{"formula": "IrCuPt4", "sg": "No. 97", "xc": "LDA", "remark": "doubtful: it includes the strain energy of another functional's geometry", "formation energy per atom [eV/atom]": 0.32}